Simulation summary

Formula; Space group; Theory; E(lowest non-altermagnetic order) − E(lowest altermagnetic order) [meV per magnetic atom]
SrGd2O4; Pnma; r²SCAN; -1.7